Computed values

Crystal	Space group	Method	Remark	Result
ordered Hf₀.₅Zr₀.₅Mn₂	F4̄3m, no. 216	r²SCAN-L	doubtful	unit cell volume (24 atoms) 343.8 Å³; volume per atom 14.32 Å³
TiCuGa₂ intermetallic	Cmcm, no. 63	r²SCAN+SOC	-	unit cell volume (Z = 4) 234.7 Å³
TaIr2Co	Ama2	DFT-HSE06	-	unit cell volume 220.6 Å³; number of formula units Z 4
ordered ZrIn₀.₅Al₀.₅	P4/mmm, no. 123	DFT-HSE06	-	unit cell volume 81.96 Å³; number of atoms in the cell 4; volume per atom 20.49 Å³
gamma-triphosphorus pentanitride	-	DFT-r2SCAN	-	unit cell volume 149.9 Å³; number of atoms in the cell 16
ScGe2SbTe5	P3m1	rVV10	-	unit cell volume 274.6 Å³; number of atoms in the cell 9
Cd₂GaTaBi₄ intermetallic	Pmm2, no. 25	DFT (LDA)	-	unit cell volume 266.9 Å³; number of formula units Z 1
indium ruthenium molybdenum selenide In₂RuMoSe₆	P1̄, no. 2	r²SCAN+rVV10	-	unit cell volume 487.6 Å³; number of atoms in the cell 20; volume per atom 24.38 Å³